PET-OMAD-S (machine-learned potential) run on HgZn2Te3 in P3m1, trigonal, +3.6% [1-100]/[11-20] shear strain finished: lowest optical phonon at the zone centre (negative if imaginary) = 22.27 cm⁻¹
r2SCAN run on RbTaF6 in Fm-3m, +2% uniaxial strain along [001] finished: lowest optical phonon at the zone centre (negative if imaginary) = 14.15 cm⁻¹, mean electronic relative permittivity = 1.643, long-wavelength refractive index (mean over directions) = 1.282, birefringence (extraordinary less ordinary index) = -0.002
PBEsol run on Si3C2Ge in I-4m2, tetragonal finished: lowest optical phonon at the zone centre (negative if imaginary) = 116.2 cm⁻¹
optB88-vdW run on Sr4N2HI in R-3m, rhombohedral, constrained to the Ba4N2HI lattice finished: lowest optical phonon at the zone centre (negative if imaginary) = 27.45 cm⁻¹